Q: What does r²SCAN give for Cs2BeF4 in Pnma?
A: The Frohlich constant for electrons is 4.81, the binding energy of the electron polaron is 149 meV, the electron effective mass including polaronic renormalisation is 1.6 mₑ and the mean LO phonon frequency ωLO is 29 meV.

Q: What does r²SCAN give for monoclinic HfB2O5 in P21/c?
A: The Frohlich constant for electrons is 3.68, the binding energy of the electron polaron is 332 meV, the hole polaron coupling constant (Froehlich alpha) is 4.94, the hole polaron binding energy is 453 meV and the mean LO phonon frequency ωLO is 86 meV.

Q: What does r²SCAN give for Zr2N2Se in P63/mmc?
A: The Frohlich constant for electrons is 0.648, the binding energy of the electron polaron is 40 meV, the electron effective mass including polaronic renormalisation is 0.47 mₑ, the hole polaron coupling constant (Froehlich alpha) is 0.669, the hole polaron binding energy is 42 meV and the hole-polaron mass m_pol is 0.53 mₑ.

Task: estimate the r²SCAN+rVV10 and r²SCAN result for trigonal Mg2In2S5 in P-3m1.
Answer: Frohlich constant for electrons 0.986, binding energy of the electron polaron 33 meV, electron effective mass including polaronic renormalisation 0.27 mₑ and mean LO phonon frequency ωLO 33 meV